{"formula": "Ag3Sn", "sg": "Pm-3m, #221", "xc": "LDA", "cell volume (4 atoms) [Å³]": 70.01, "volume per atom [Å³]": 17.50}